Compound & Symmetry & Theory & Result \\
\hline
LiMg2In & F-43m & r2SCAN & volume of the unit cell (16 atoms) 330.9 Å³ \\
α-quartz germanium(IV) oxide & P3121 & r²SCAN+rVV10 & volume of the unit cell (9 atoms) 118.6 Å³ \\
Sr2LaW2N6 & I4/mmm & r2SCAN & volume of the unit cell 324.5 Å³; number of atoms in the cell 22 \\
ZnCdHfO4 & Amm2 & r2SCAN & volume of the unit cell 180.1 Å³; number of atoms in the cell 14 \\
Fe3P6O20 & C2221 & r²SCAN+U & volume of the unit cell (116 atoms) 1646 Å³; volume per atom 14.19 Å³ \\
Ni6Cu3Sn2Sb & P-3m1 & r2SCAN & volume of the unit cell (12 atoms) 155.6 Å³ \\
Fe2AlGaF10 & C2/m & PBE & volume of the unit cell 356.8 Å³; number of formula units Z 2 \\
AgPbSeF & P4/nmm & HSE06 & volume of the unit cell (Z = 2) 163.6 Å³ \\
K2CdSnS4 & I-4 & r2SCAN & volume of the unit cell 461.1 Å³; number of formula units Z 2 \\
MgAlBO4 & Pnma & r2SCAN & volume of the unit cell 242.2 Å³; number of formula units Z 4; volume per atom 8.650 Å³ \\
Mn6NiAs2 & P-62m & SevenNet-l3i5 (machine-learned potential) & volume of the unit cell 122.6 Å³; number of formula units Z 1 \\
PbGe3S4 & Pm & optB88-vdW & volume of the unit cell (8 atoms) 190.9 Å³ \\